| Crystal | Space group | System | Method | Remark | Result |
|---|---|---|---|---|---|
| HfTiNi2 | P21/m | (100) surface, 4.7 Å film | HSE06 | doubtful | average DOS within approximately ±0.2 eV of the Fermi level 0.513 states/eV per atom |
| tetragonal MgCu2GeTe4 | I-42m, No. 121 | Ag dopant on a Cu site, substitution level 1/10 | r2SCAN | - | calculated largest energy gap near the Fermi level 0.370 eV; calculated energy gap between occupied and unoccupied states 0.370 eV |